KCuO in I4/mmm, No. 139 | the Bethe-Salpeter equation for an X-ray absorption spectrum (on r2SCAN's bands) | BSE absorption cross-section at the first O K-edge peak 2.14 Mb